Formula  Symmetry  System  Method  Remark  Result
orthorhombic SrPd₂Zn₃ intermetallic  Cmcm, orthorhombic  -  r2SCAN meta-GGA  -  energy above the convex hull 23 meV per atom; crystal binding energy relative to isolated atoms 2.94 eV/atom; DOS at the Fermi level 0.37 per eV per atom; band value of the electronic specific heat coefficient 5.28 mJ/(mol K²); D_calc 7.23 g/cm^3
rhombohedral IrSF  R3m, rhombohedral  -  r²SCAN+rVV10  -  lattice vibrational entropy at 50 K 7.2 J/(mol K); lattice vibrational entropy at 100 K 21.6 J/(mol K); lattice vibrational entropy at 200 K 51.0 J/(mol K); lattice vibrational entropy at 298 K 75.0 J/(mol K); lattice vibrational entropy at 600 K 123.0 J/(mol K); lattice vibrational entropy at 1000 K 160.2 J/(mol K)
cubic Y₃InO (yttrium indium oxide)  Pm3̄m, cubic  -  PET-OMAD-S (machine-learned potential)  -  min. optical phonon freq. at Γ (imag. as negative) 113.5 cm⁻¹; average linear CTE at 300 K 10.96 ×10⁻⁶ K⁻¹; Gruneisen gamma at 300 K 1.532; isobaric heat capacity at 300 K 116.80 J/(mol K); absolute entropy at 298.15 K 165.55 J/(mol K)
glassy 35.1In2O3-48.6SnO2-16.2GeO2 (mol%)  -  -  r²SCAN+rVV10  a learned potential made the glass  vibrational entropy S_vib at 300 K 2.49 k_B per atom; energy of zero-point motion 66.3 meV per atom
orthorhombic Cu₃CoO₆ (copper cobalt oxide)  Cmmm, orthorhombic  -  r²SCAN+U  -  DOS at the Fermi level 0.21 per eV per atom; band value of the electronic specific heat coefficient 5.1 mJ/(mol K²); D_calc 5.88 g/cm^3
orthorhombic W₂NiB₂ (tungsten nickel boride)  Immm, orthorhombic  -  r2SCAN meta-GGA  -  energy above the convex hull 0.0 meV per atom; crystal binding energy relative to isolated atoms 7.05 eV/atom; DOS at the Fermi level 0.29 per eV per atom; band value of the electronic specific heat coefficient 3.50 mJ/(mol K²); D_calc 14.54 g/cm^3; ΔHf (incl. SOC) -0.444 eV/atom
tetragonal TiNbZn₂ intermetallic  P4/mmm, tetragonal  -  PBEsol+DMFT  -  Sommerfeld coefficient 8.112 mJ/(mol K²)
hexagonal VIrGa intermetallic  P6̄2m, hexagonal  (101̄0) surface plane, 18.6 Å slab  PBEsol+DMFT  doubtful: the result may owe much to the strain of another method's geometry  Sommerfeld coefficient 7.236 mJ/(mol K²)